Computed values

Crystal & Symmetry & Functional & Calculated least direct gap [eV] \\
\hline
La2HCl3 & C2/m & DFT-HSE06 & 0.59 \\